Crystal, Space group, Case, Method, DOS within ~0.4 eV of EF [states/eV per atom]
SrRhO, P42/mmc, -, LAK, 0.667
TiTaNi2Al4, "Pmm2, no. 25", -, HSE12, 0.360
Ta3NbSe8, "R-3m, no. 166", -, rev-vdW-DF2, 0.514
tantalum disulfide, "R-3m, no. 166", "Sb_Ta center, 1 in every 8 substituted", BEEF-vdW, 0.430